Calculated properties

* Ga$_7$BN$_8$ (Cm): DFT-r2SCAN (remark: signs depend on the cell's orientation) second-order nonlinear coefficient d$_{11}$ -2.53 pm/V, second-order nonlinear coefficient d$_{13}$ 1.63 pm/V, second-order nonlinear coefficient d$_{12}$ 1.44 pm/V, second-order nonlinear coefficient d$_{33}$ 0.85 pm/V, second-order nonlinear coefficient d$_{32}$ -0.35 pm/V, second-order nonlinear coefficient d$_{31}$ 0.14 pm/V